First-principles data

formula, symmetry, theory, instantaneous local magnetic moment along one axis from DMFT on the frontier bands [Bohr magnetons]
GdVO3, Pnma, r2SCAN+DMFT on the frontier bands at 600 K, 1.99